When Mg8Pd2Ga (Cm) is calculated with r²SCAN, the energy above hull is 23 meV/atom, the cohesive energy is 2.58 eV/atom, the states at Fermi level is 0.28 per eV per atom, the unenhanced Sommerfeld coefficient is 7.2 mJ/(mol K²) and the density is 3.74 g/cm³.